| compound | symmetry | system | theory | remark | result |
|---|---|---|---|---|---|
| monoclinic Na₂Ni₂TiS₄ | C2/m, #12 | - | DFT-r2SCAN | - | field gradient Vzz (Na) -0.45 ×10²¹ V/m²; field gradient's asymmetry (Na) 0.28; quadrupole coupling size (Na) 1.13 MHz; highest NQR line (Na) 0.571 MHz; field gradient Vzz (Ni) 3.34 ×10²¹ V/m²; field gradient's asymmetry (Ni) 0.69 |
| tetragonal HfAg₅ | P4/mmm, #123 | +1% isotropic strain within the (001) plane | DFT-PBEsol | doubtful | energy relative to the unstrained cell 1.111 meV/atom |